Simulation summary

Crystal	Symmetry	Functional	Result
Cs$_{10}$As$_{2}$S$_{8}$ICl$_{3}$	Cm, no. 8	HSEsol	cell volume 1935 Å³; number of formula units Z 2; volume per atom 40.32 Å³
tetragonal PdS	-	PET-MAD-S 1.6 (machine-learned potential)	unit cell volume 277.6 Å³; number of formula units Z 8; volume per atom 17.35 Å³
Cs$_{2}$Rb$_{2}$OAt$_{2}$	I4/mmm, no. 139	PET-MAD-S 1.6+D3(BJ) (machine-learned potential)	unit cell volume (14 atoms) 639.0 Å³
ZrNbSe$_{4}$	P2/m, no. 10	r2SCAN+D3(BJ)	unit cell volume (6 atoms) 140.9 Å³; volume per atom 23.49 Å³
AgTaWO6	Ima2	r2SCAN+rVV10	volume of the conventional unit cell (36 atoms) 551.2 Å³; volume per atom 15.31 Å³
Fe$_{3}$CoMnNi	P4mm, no. 99	MEAM (force field)	unit cell volume (6 atoms) 70.05 Å³; volume per atom 11.67 Å³
LiSeBr$_{4}$	P$\bar{1}$, no. 2	r2SCAN+rVV10	unit cell volume (6 atoms) 164.5 Å³; volume per atom 27.42 Å³
AgIn2AsS2	I-4m2	r2SCAN	cell volume (12 atoms) 310.9 Å³